First-principles data

| Crystal | Symmetry | Theory | Result |
|---|---|---|---|
| ThRhSn | P6̄2m, hexagonal | r²SCAN | unit cell volume (9 atoms) 203.1 Å³ |
| ScAu₄Sn | F4̄3m, cubic | GAM | unit cell volume (24 atoms) 509.0 Å³ |